Pt3AgZn2 (space group P4/mmm, No. 123)
functional: PBEsol
compression modulus: 198 GPa

CeGeSi (space group I4_1md, No. 109)
functional: r2SCAN
ρ_calc: 6.13 g cm⁻³
formation energy with respect to competing phases: 49 meV per atom
cohesive energy Ec: 4.81 eV per atom
N(EF): 0.73 per eV per atom